Formula; Space group; Case; Functional; Result
ZrSn2S3Se3; R3; -; rVV10; frequency of the lowest Γ-point optical mode (negative values denote imaginary frequencies) 53.90 cm-1
Hf2Al; P-62m; -; BLYP; frequency of the lowest Γ-point optical mode (negative values denote imaginary frequencies) 91.08 cm-1
Al3SbSe2; Immm; at 0.5 GPa; PET-OMat-S (machine-learned potential); frequency of the lowest Γ-point optical mode (negative values denote imaginary frequencies) -44.86 cm-1
MgCd2Zn2Te5; R3m; -; r²SCAN; "frequency of the lowest Γ-point optical mode (negative values denote imaginary frequencies) 23.35 cm-1; average lattice thermal conductivity at 300 K 4.437 W m-1 K-1; κ_L perpendicular to c at 300 K 5.035 W m-1 K-1; average κ_L at 300 K (isotopically pure) 4.545 W m-1 K-1"
ZnAlPS; R3m; -; r²SCAN; "frequency of the lowest Γ-point optical mode (negative values denote imaginary frequencies) 91.65 cm-1; average electronic part of the relative permittivity 6.337; κ_L perpendicular to c at 300 K 22.41 W m-1 K-1; directionally averaged long-wavelength refractive index 2.517; linear birefringence (e-ray index minus o-ray index) 0.006"
In2Al2As3Sb; Cm; -; GGA-PBEsol; frequency of the lowest Γ-point optical mode (negative values denote imaginary frequencies) 42.16 cm-1
AgCdPO4; I-4; on the lattice of NaCdPO4; GGA-PBEsol; "frequency of the lowest Γ-point optical mode (negative values denote imaginary frequencies) 53.49 cm-1; average electronic part of the relative permittivity 3.273; directionally averaged long-wavelength refractive index 1.809; linear birefringence (e-ray index minus o-ray index) -0.027"
Sc2B3N5; I-4m2; -; MACE-MPA-0 (machine-learned potential); frequency of the lowest Γ-point optical mode (negative values denote imaginary frequencies) -100.7 cm-1